Task: estimate the SevenNet-0 (machine-learned potential) result for CsLiPtF₆ (P312).
Answer: unit cell volume 165.8 Å³ and number of formula units Z 1

Q: What does r²SCAN give for PaZnGa (P63/mmc)?
A: The unit cell volume is 117.8 Å³ and the number of formula units Z is 2.

Task: estimate the r2SCAN+U+rVV10 result for TlCrBr₂F (P4/mmm).
Answer: unit cell volume (Z = 1) 117.3 Å³

Task: estimate the PET-OMat-S (machine-learned potential) result for InGa₂AlSb₄ (Pm).
Answer: unit cell volume (8 atoms) 253.5 Å³ and volume per atom 31.69 Å³